At the HSE level, O interstitial at the NiGe/Ge interface with NiGe(001) ∥ Ge(001) (1.03×10¹⁴ atoms/cm²) (remark: another sort of site lies lower; the contact is strongly strained; an idealized interface; the same calculation in r2SCAN failed its lab check) shows an energy relative to the main interface site (as an interstitial, in the interior of Ge) of 1.01 eV, an energy relative to the main interface site (as an interstitial, in the interface) of 0.00 eV and an energy relative to the main interface site (as an interstitial, in the interior of NiGe) of 2.50 eV.
According to r²SCAN, substitutional C on the Si site at the C49-TiSi2(021)/Si(110) interface (1.19×10¹⁴ atoms/cm²) (remark: the contact is strongly strained; an idealized interface; this method failed its lab check) has an energy relative to the main interface site (in place of Si, in the interior of C49-TiSi2) of 1.51 eV.
At the r²SCAN level, Te in place of Ge or Si at the interface of SiO2 on Si0.75Ge0.25(001) (1.66×10¹⁴ per cm²) (remark: another sort of site lies lower; energies inside the oxide are probably several eV too high; a lone dopant may differ; an idealized interface; this method failed its lab check) shows an energy relative to the main interface site (in place of Ge, in the interior of Si0.75Ge0.25) of 0.58 eV, an energy relative to the main interface site (in place of Si, in the interior of Si0.75Ge0.25) of 0.57 eV, an energy relative to the main interface site (in place of Si, in the sixth atomic layer of Si0.75Ge0.25) of 0.53 eV, an energy relative to the main interface site (in place of Si, in the third atomic layer of Si0.75Ge0.25) of 0.15 eV, an energy relative to the main interface site (in place of Ge, in the third atomic layer of Si0.75Ge0.25) of 0.00 eV and an energy relative to the main interface site (in place of Si, in the second atomic layer of Si0.75Ge0.25) of 0.41 eV.
At the r²SCAN level, substitutional Ti on the W site at the WSi2(110)/Si(001) interface (1.12×10¹⁴ atoms/cm²) (remark: another sort of site lies lower; an idealized interface; this method failed its lab check) shows an energy relative to the main interface site (as an interstitial, in the interior of Si) of 2.57 eV, an energy relative to the main interface site (as an interstitial, in the interface) of -0.48 eV, an energy relative to the main interface site (in place of Si, in the second atomic layer of WSi2) of -0.43 eV, an energy relative to the main interface site (in place of W, in the second atomic layer of WSi2) of 0.00 eV and an energy relative to the main interface site (in place of W, in the interior of WSi2) of 0.12 eV.